Simulation summary

| Compound | Space group | Method | Magnetic moment [μB per atom] |
|---|---|---|---|
| Ga5Si11As4 | P-4m2 | r2SCAN meta-GGA | 0.00 |
| Ca2Cu2I | P63/mmc | r2SCAN meta-GGA | 0.00 |
| Li2MoO4 (lithium orthomolybdate) | I4/mmm | r2SCAN meta-GGA | 0.00 |
| SrZn(CO3)2 | P-4n2 | DFT-LDA | 0.00 |
| Zr4CN3 | I4/mmm | r2SCAN meta-GGA | 0.00 |
| SrCaOs4As4 | Cmmm | r2SCAN meta-GGA | 0.00 |
| Y2CI2 | P-3m1 | r²SCAN+rVV10 | 0.00 |
| AgFe3Se5 | Cm | r2SCAN meta-GGA | 0.00 |
| Sc7Os2Te2 | Imm2 | r2SCAN meta-GGA | 0.00 |
| 1T-ZrSe2 | P-3m1 | r²SCAN+rVV10 | 0.00 |
| LiRaPo3 | Cmcm | r²SCAN+rVV10 | 0.00 |
| CaAl2As2 | R-3m | r²SCAN+rVV10 | 0.00 |
| SiAsH | P3m1 | HSE06+D3 | 0.00 |
| BaMg5Sb4 | P-3m1 | r2SCAN meta-GGA | 0.00 |
| LiSr2NTe | P4/mmm | HSE06 hybrid DFT | 0.00 |
| YIr2Al | R-3m | r2SCAN meta-GGA | 0.00 |
| SbBO2F2 | P4bm | r²SCAN+D4 | 0.00 |
| MnFeRhCl6 | P21212 | r²SCAN+rVV10 | 0.00 |
| tetragonal Zr2Cu | - | DFT (PBE) | 0.00 |
| YCu3Se3 | R-3 | HSE06 hybrid DFT | 0.00 |
| VSn2 | Fddd | DFT (PBEsol) | 0.00 |
| Sr3Fe9O16 | Cm | r2SCAN meta-GGA | 0.50 |
| CuFeVO5 | C2/c | r²SCAN+U | 0.00 |
| NaLaMg7As6 | P312 | r2SCAN meta-GGA | 0.00 |
| CoAl3O6 | R3 | r2SCAN meta-GGA | 0.00 |
| Sc2Rh3In | P-3m1 | DFT (PBEsol) | 0.00 |
| Bi2O2(C4O4) | P-1 | r²SCAN+rVV10 | 0.00 |
| AlB3O6 (aluminium metaborate) | P63/mmc | DFT (PBE) | 0.00 |
| half-Heusler HfRhSb | - | DFT (PBE) | 0.00 |
| C11b niobium disilicide | - | r²SCAN+rVV10 | 0.00 |
| GeI2 (germanium(II) iodide) | R-3m | rev-vdW-DF2 | 0.00 |
| K3AlSb2 | Ibam | r²SCAN+rVV10 | 0.00 |